Crystal, Space group, System, Theory, Remark, Result
BaGeSiS4, P21/m, -, r2SCAN+rVV10, without LO-TO splitting, highest zone-center phonon 560 cm⁻¹
RhNiSr2, R3m, -, r2SCAN+rVV10, -, formation energy -0.15 eV per atom
MnRbO2, P-1, -, r2SCAN+U, -, electron effective mass 2.30 electron masses
In2Te, R-3m, at a pressure of 8 GPa, r2SCAN, -, volume 26.1 Å³ per atom